We ran DFT (PBEsol) on NaRuS2 (P-3m1, trigonal) and found that its conventional cell volume (4 atoms) is 69.96 Å³.
When rocksalt rubidium fluoride (Fm-3m, cubic) is calculated with DFT (PBEsol), the conventional cell volume is 178.6 Å³, the number of formula units Z is 4 and the volume per atom is 22.33 Å³.
When CaPd5P2 (Immm, orthorhombic) is calculated with DFT (r2SCAN), the conventional cell volume (Z = 2) is 262.9 Å³.
We ran DFT (r2SCAN) on NiCu3Al6 (P3m1, trigonal) and found that its conventional cell volume is 142.5 Å³ and its number of atoms in the cell is 10.
We ran MS2 on Sr2RhAg (P4/mmm, tetragonal) and found that its conventional cell volume is 104.8 Å³ and its number of formula units Z is 1.
We ran DFT (PBE) on Hf3Zr3Ge2O16 (C2, monoclinic) and found that its conventional cell volume is 534.6 Å³, its number of formula units Z is 2 and its volume per atom is 11.14 Å³.
When Hf2V5Ni3 (P4/mmm, tetragonal) is calculated with DFT (r2SCAN), the conventional cell volume (Z = 1) is 141.4 Å³.
When sodium amide (Ama2, orthorhombic) is calculated with r²SCAN+rVV10, the conventional cell volume (Z = 4) is 139.7 Å³.
When Y3ZnGa2 (P4/mmm, tetragonal) is calculated with DFT (r2SCAN), the conventional cell volume (6 atoms) is 135.9 Å³ and the volume per atom is 22.65 Å³.
When GaAlAs2 (Pmn2_1, orthorhombic) is calculated with PBEsol+D3(BJ), the conventional cell volume is 177.5 Å³ and the number of formula units Z is 2.
When HfZrTi2As2 (I4mm, tetragonal) is calculated with DFT (PBEsol), the conventional cell volume is 204.2 Å³ and the number of formula units Z is 2.
We ran r²SCAN+rVV10 on ScSbSe3 (P63/m) and found that its conventional cell volume is 897.0 Å³ and its number of atoms in the cell is 30.
We ran r²SCAN+rVV10 on TaMoSSe3 (P3m1) and found that its conventional cell volume (6 atoms) is 124.6 Å³.
When TiNb2As (I-4, tetragonal) is calculated with SevenNet-l3i5 (machine-learned potential), the conventional cell volume (32 atoms) is 554.5 Å³ and the volume per atom is 17.33 Å³.
We ran hybrid DFT (HSE06) on alpha-diplatinum silicide and found that its conventional cell volume (6 atoms) is 91.95 Å³ and its volume per atom is 15.32 Å³.
When Sc3Sb2Te (P-3m1) is calculated with HSE12, the conventional cell volume is 151.1 Å³ and the number of formula units Z is 1.